Si(110)/Hf5Ge3 interface by r²SCAN → interface energy 0.646 J/m²
Sb on CdS(000-1) by r²SCAN → interface energy 0.47 J/m²
GaN(10-10)/W2B interface by r²SCAN → interface energy 2.47 J/m²
ZrH on 3C-SiC(110) by r²SCAN → interface energy 1.70 J/m²
PdPb2 on Ge(001) by r²SCAN → interface energy 0.57 J/m²
Tl on ZnS(001) by r²SCAN → interface energy 0.26 J/m²
ZnO(0001)/Pt3Pb interface by r²SCAN → interface energy 0.79 J/m²
VH2 on Ge(001) by r²SCAN → interface energy 1.26 J/m²
Pd2As on AlGaN2(10-10) by r²SCAN → interface energy 1.79 J/m²
O-terminated diamond(111)/Cr3Ge interface by r²SCAN → interface energy -3.73 J/m²
AlN(000-1)/Er2Pt interface by r²SCAN → interface energy 1.24 J/m²
AlN(000-1)/LaPt2 interface by r²SCAN → interface energy 1.50 J/m²
VPd2 on AlGaN2(10-10) by r²SCAN → interface energy 1.61 J/m²
AlN(0001)/Au3Zn interface by r²SCAN → interface energy 1.51 J/m²
4H-SiC(000-1)/MgIr2 interface by r²SCAN → interface energy 0.88 J/m²
Si(110)/MoSi2 interface, with interfacial Ir by r²SCAN → interface energy 1.09 J/m²
6H-SiC(0001)/ScPd3 interface by r²SCAN → interface energy 1.36 J/m²
β-Ga2O3(001)/ZrGe2 interface by r²SCAN → interface energy 0.85 J/m²
GaN(0001)/VCoSi interface by r²SCAN → interface energy 2.66 J/m²
Cd2SeTe(001)/ZrGe2 interface by r²SCAN → interface energy 0.195 J/m²
β-Ga2O3(100)/ZrPd3 interface by r²SCAN → interface energy -0.16 J/m²
YIr on c-BN(001) by r²SCAN → interface energy 2.67 J/m²
AlAs(110)/Pt3Ga interface by r²SCAN → interface energy 0.23 J/m²
YNi3 on InGaAs2(001) by r²SCAN → interface energy -0.34 J/m²
c-BN(001)/NbRh3 interface by r²SCAN → interface energy 4.16 J/m²
Si(111)/TaSi2 interface, with interfacial Ca by r²SCAN → interface energy 1.50 J/m²
MoIr on AlGaN2(000-1) by r²SCAN → interface energy 2.65 J/m²
Re on BAs(001) by r²SCAN → interface energy 1.38 J/m²
4H-SiC(0001)/V interface by r²SCAN → interface energy 0.94 J/m²
Nb3Ga on β-Ga2O3(001) by r²SCAN → interface energy 0.45 J/m²
6H-SiC(000-1)/ZrB12 interface by r²SCAN → interface energy 1.38 J/m²
F-terminated diamond(111)/Gd interface by r²SCAN → interface energy -6.41 J/m²